Computed values

crystal & symmetry & system & method & remark & result & experiment \\
\hline
NiCuAs & P4/nmm, tetragonal & in the NiZnAs lattice & GAM & - & theoretical bandgap 0.0 eV & - \\
Mn2Ni3Pt3 & Pmmm & (001) surface, ending in MnPt over 2 Ni and, on the other side, ending in NiPt over MnPt & r²SCAN & - & averaged surface energy E$_{surf}$ 2.16 J/m²; directionally averaged mean tensile surface stress f 2.1 N/m & - \\
AgZn$_2$AlSe$_4$ & I-42m, tetragonal & Zn vacancy (V$_\text{Zn}$), growth conditions giving the lowest defect formation energy & r2SCAN with HSE06 band edges & further charges may be stable & defect formation energy ΔH$_D$,q (q = +3, E$_F$ = E$_V$) 2.22 eV; defect formation energy ΔH$_D$,q (q = +2, E$_F$ = E$_V$) 1.82 eV; defect formation energy ΔH$_D$,q (q = 0, E$_F$ = E$_V$) 1.96 eV; defect formation energy ΔH$_D$,q (q = -1, E$_F$ = E$_V$) 2.04 eV; defect formation energy ΔH$_D$,q (q = -2, E$_F$ = E$_V$) 3.09 eV & - \\
vanadium monoxide(101) surface & Pmmn, orthorhombic & VO-terminated, with VO beneath & r2SCAN+U & - & outward relaxation of surface O atoms relative to the slab center -0.01 Å; outward relaxation of surface V atoms relative to the slab center -0.05 Å & - \\
ZrP$_2$O$_6$F$_2$(0001) surface & P-3m1, trigonal & F-terminated, with P beneath, from the bulk band edges & r2SCAN+rVV10 & - & CBM depth below vacuum 3.5 eV & - \\
cubic CdS (111)A with an InSe (0001) (P-6m2) overlayer & - & - & r2SCAN+rVV10 with HSE06 band edges & - & valence-band edge of InSe above that of CdS -0.19 eV; conduction-band edge of InSe above that of CdS -1.20 eV & - \\
CsCl-type LaCd & Pm-3m, cubic & - & r²SCAN & - & ε$_2$^inter(0.5 eV) 27; ε$_2$^inter(0.75 eV) 32; ε$_2$^inter(1 eV) 35; ε$_2$^inter(1.25 eV) 32; ε$_2$^inter(1.5 eV) 23; ε$_2$^inter(2 eV) 18 & - \\
a-ZrTaSiO$_x$ (Zr:Ta:Si = 85:9:6) & - & - & r2SCAN+rVV10 & a learned potential made the glass; this method failed its lab check; its conductivities tend to be low & diffuson thermal conductivity (Allen-Feldman) at 300 K 0.994 W m-1 K-1; thermal diffusivity at 300 K 0.398 mm²/s & - \\
TaNb$_6$In & Pm-3, cubic & Ag-for-In substitution (Ag$_\text{In}$), 1/4 substitution & GGA-PBEsol & - & density of states within about 0.4 eV of the Fermi energy 1.022 states/eV per atom & - \\
Y$_4$IrTe$_2$Se & P2/m, monoclinic & - & r2SCAN+rVV10 & - & elastic stiffness constant C$_{44}$ 48.0 GPa; elastic stiffness constant C$_{55}$ 39.9 GPa; elastic stiffness constant C$_{66}$ 39.6 GPa; elastic stiffness constant C$_{15}$ -11.2 GPa; elastic stiffness constant C$_{25}$ 16.1 GPa; elastic stiffness constant C$_{35}$ -3.2 GPa & - \\
Sc$_2$Ge$_{0.5}$Si$_{1.5}$O$_7$ & C2/m, monoclinic & disordered solid solution & r²SCAN & - & mean atomic volume 12 A^3/atom & - \\
NiFe(BO$_3$)$_2$ & R-3, rhombohedral & - & r2SCAN+U & - & magnetic moment 0.6 μ_B/atom & - \\
La/CdZnTe$_2$ (110) & - & - & r2SCAN with HSE06 band edges & this method failed a lab check: a barrier's change between two contacts on one III–V crystal; this method failed a lab check: a barrier's change between two nitrides or other such compounds on Si or Ge & n-type Schottky barrier 0.0332 eV; p-type Schottky barrier 1.44 eV & - \\
W$_5$Co & Cmmm, orthorhombic & - & PET-OMat-S (machine-learned potential) & - & mean atomic volume 15 A^3/atom & - \\
Fm-3m HoAs(100) on Cmmm Ta5B6(111) & - & - & r2SCAN+rVV10 & - & interface separation energy 2.21 J/m²; shortest interatomic distance across the interface 2.46 Å; Φ(HoAs) − Φ(Ta$_5$B$_6$) -0.40 eV & - \\
rhombohedral HgIn (01-12) deposited on rhombohedral RbDyS$_2$ (10-14) & - & - & r2SCAN+rVV10 with HSE06 band edges & this method failed a lab check: a barrier's change between two metals on one substrate; 4f levels left out & n-type Schottky barrier 0.86 eV; p-type Schottky barrier 2.28 eV & - \\
cubic antiperovskite copper palladium nitride & - & - & r²SCAN & - & shear elastic modulus 65.9 GPa; Young's modulus 176 GPa; Poisson's ratio 0.34; density 9.10 g cm⁻³; inverse volume compressibility 181 GPa; universal anisotropy index A^U 0.34 & - \\
Tl$_4$Sn$_5$S$_{12}$ & P-1, triclinic & - & r2SCAN+rVV10 & - & density 5.57 g cm⁻³; formation energy ΔE$_{cp}$ relative to the most competing phases 15 meV/atom; cohesive energy 3.54 eV/atom & density 5.57 g/cm³ (triclinic, calculated from X-ray cell) \\
Cu$_2$HgSnSe$_3$S & Cm, monoclinic & - & r²SCAN & - & NN Cu–S separation 2.27 Å; NN Cu–Se separation 2.43 Å; NN Sn–S separation 2.47 Å; NN Hg–S separation 2.61 Å & - \\
H4GeNBr3 & R3 & on the lattice of H4GeNCl3 & OFR2 & - & median photon energy of the optical transitions 5.460 eV & - \\
GeSi & Pmma & at 600 K & r²SCAN & - & ω at 50% κ$_{ph}$ accumulation 67 cm^-1; ω at 90% κ$_{ph}$ accumulation 158 cm^-1 & - \\
MgIrZn & - & (110) thin film, ≈9 Å thick, Mg → Al substitution at the outermost Mg sites & GGA-PBEsol & - & work function φ 4.8 eV & - \\
Sr$_4$HfZr$_3$O$_{12}$ & P-1, triclinic & absolute temperature 600 K & r²SCAN & - & intragranular κ$_{lat}$ along the a axis (grain size 100 nm) 1.9 W m-1 K-1; grain-interior phonon thermal conductivity parallel to b at 100 nm grain size 1.9 W m-1 K-1; c-axis lattice thermal conductivity of a single 100 nm grain 1.9 W m-1 K-1 & - \\
2H-WTe2 & P63/mmc & - & r2SCAN + spin-orbit coupling & The undoped crystal's own electrons and holes change the coefficient by 10 μV/K or more up to 10¹⁹ per cm³ at 900 K, and the second set's often at heavier doping and lower temperature too. Those values hang on the gap, and on giving electrons and holes the same relaxation time. r2SCAN usually makes a gap too narrow. HSE06 gives these bands a gap of 0.98 eV & a-axis electrical conductivity per relaxation time σ/τ of the undoped material at 600 K 0.0077 ×10¹⁸ per Ω m s; a-axis electrical conductivity per relaxation time σ/τ of the undoped material at 900 K 0.18 ×10¹⁸ per Ω m s; intrinsic c-axis conductivity normalised by the relaxation time τ at 600 K 0.0025 ×10¹⁸ per Ω m s; intrinsic c-axis conductivity normalised by the relaxation time τ at 900 K 0.054 ×10¹⁸ per Ω m s & - \\
IrGe2 & Pnnm & - & r²SCAN & - & ε$_2$^inter(0.5 eV) 38; ε$_2$^inter(0.75 eV) 20; ε$_2$^inter(1 eV) 14; ε$_2$^inter(1.25 eV) 9.4; ε$_2$^inter(1.5 eV) 9.5; ε$_2$^inter(2 eV) 9.3 & - \\
Zn$_2$NiSeO$_6$ & C2/c, monoclinic & - & r2SCAN+U & - & heat of formation -1.2 eV/atom & - \\
SnSb$_2$Te$_4$ & R-3m, rhombohedral & - & r2SCAN + spin-orbit coupling & The undoped crystal's own electrons and holes change the coefficient by 10 μV/K or more up to 10¹⁸ per cm³ at 300 K, up to 10¹⁹ at 600 K and up to 10²⁰ at 900 K, and the second set's often at heavier doping and lower temperature too. Those values hang on the gap, and on giving electrons and holes the same relaxation time. r2SCAN usually makes a gap too narrow. HSE06 gives these bands a gap of 0.12 eV & relaxation-time-normalized electrical conductivity of the undoped crystal at 600 K 1.5 ×10¹⁸ per Ω m s; relaxation-time-normalized electrical conductivity of the undoped crystal at 900 K 4.6 ×10¹⁸ per Ω m s & - \\
IrCd$_2$Sn$_2$ & Aea2, orthorhombic & (1+1) SL & r²SCAN & - & theoretical bandgap 0.0 eV & - \\
Ti3FeIr2 & P4/mmm & (110) surface, 10.3 Å film & vdW-DF & doubtful: it includes the strain energy of another functional's geometry & surface formation energy 2.2 J/m² & - \\
MoCo$_3$Al$_2$(001) surface & P4/mmm, tetragonal & Co-terminated, with Mo beneath & r²SCAN & - & work function φ 3.9 eV & - \\
Sc$_2$ZrZn$_3$ & P-3m1, trigonal & - & r²SCAN & - & NN Sc–Zn separation 2.88 Å; NN Zr–Zn separation 2.88 Å & - \\
La$_2$Co$_3$ & Cmce, orthorhombic & double counting: fixed, bands: pbesol, kelvin: 600 & PBEsol+DMFT at 600 K with a fixed double counting, paramagnetic & - & paramagnetic DMFT band gap 0.0 eV; m*/m$_{DFT}$ from DMFT 2.10; Sommerfeld coefficient γ per formula unit from DMFT 62.0 mJ/(mol K²); maximum persistent local moment μ$_{loc}$ (one Cartesian component, paramagnetic DMFT) 0.63 μ_B; maximum DMFT instantaneous local moment √⟨m_z²⟩ 1.57 μ_B & - \\